Calculated properties

r²SCAN gives AlHfNiPd (F-43m) a density ρ of 10.22 g/cm³, a mean nearest-neighbour distance of 2.694 Å, a unit-cell edge length a of 6.222 Å and a shortest Pd–X distance (X any atom) of 2.694 Å. r2SCAN+rVV10 predicts that TiSi₂(010) (Cmcm) on Sb₂Te₃(0001) (remark: this method failed a lab check: work of separation) has a W_sep of 1.20 J/m2. PBE0 predicts that Lu₂MgO₆Sn (P2₁/c) has a formation energy from the elements of -2.90 eV per atom. r2SCAN+rVV10 gives Rb5GdO4 (Pmmn) a Nv at 300 K of 3.5e+20 cm⁻³, an energy offset ΔE to the next same-spin valence band of 0.00 eV and an energy offset to the valence-band maximum of the other spin channel of 0.02 eV. HSE predicts that Ag₅SbSn (P4/mmm) has a calculated energy band gap of 0.00 eV. PET-OMat-S (machine-learned potential) predicts that AlGaN₃Sc (Imm2) has a lowest ω_opt(Γ) (< 0 if imaginary) of 91.26 1/cm. r²SCAN predicts that Al2GeS (I-42d) has an electron mass m* in the basal (ab) plane of 0.43 m₀ and an effective electron mass in the c direction of 0.33 m₀. r²SCAN predicts that Mo₂NdO₈Tl (P4/nnc) (T = 300 K) has a lattice thermal conductivity along the a axis of 1.1 W/mK, a b-direction phonon thermal conductivity kph of 1.1 W/mK and a lattice thermal conductivity along the c axis of 1.3 W/mK. r²SCAN predicts that Al₂CaHg₂Mg (C2/m) has a unit-cell edge length a of 7.911 Å, a length of lattice vector b of 4.568 Å, a unit-cell edge length c of 7.241 Å, a density ρ of 6.594 g/cm³, a mean nearest-neighbour distance of 2.820 Å and a mean separation ⟨d⟩ between calcium and its 14 closest neighbors of 3.367 Å. r2SCAN with spin–orbit coupling gives Ca2CoAgN (P4/mmm) a μ_orb of Co (spins ∥ c) of 0.038 μB and an orbital magnetic moment of cobalt with spins along the a axis of 0.050 μB. r2SCAN+U gives BaMn₂O₅Y (P4/nmm) a phonon free energy at 50 K of 53 meV/atom, a phonon free energy at 100 K of 51 meV/atom, a phonon free energy at 200 K of 39 meV/atom, a phonon free energy at 298 K of 20 meV/atom, a phonon free energy at 600 K of -80 meV/atom and a phonon free energy at 1000 K of -270 meV/atom. PET-OMAD-S (machine-learned potential) gives inverse spinel magnesium orthotitanate (Imma) a volume of 10.7 Å³ per atom. PET-OMAD-S+D3(BJ) (machine-learned potential) gives a sheet of HfS₂Se₂Zr (C2/m) (3 ML) a cleavage energy Ecl of 0.74 J/m2. r²SCAN predicts that AcF₆In (Fm-3m) has an electron effective mass of 0.62 m₀. r²SCAN predicts that GaMgPt₅ (P4/mmm) has a volume-normalized absorption cross section of a small nanosphere in water (400–700 nm) of 14 μm²/μm³ and a volume-normalized absorption cross section of a small nanosphere in water (700–1350 nm) of 4.5 μm²/μm³. r2SCAN+rVV10 shifted to the HSE06 gap predicts that C₁₅H₁₅NO (P2₁) has a lowest photon energy with direct absorption coefficient α_dir ≥ 1 μm⁻¹ of 5.37 eV, a calculated offset of the absorption onset above the band gap of 0.10 eV, a lowest photon energy with direct absorption coefficient α_dir ≥ 10 μm⁻¹ of 5.39 eV, an α_direct at λ = 589 nm of 0.00 per μm and an ideal solar cell efficiency for a 0.5 μm thick absorber with direct absorption only of 0.0 %.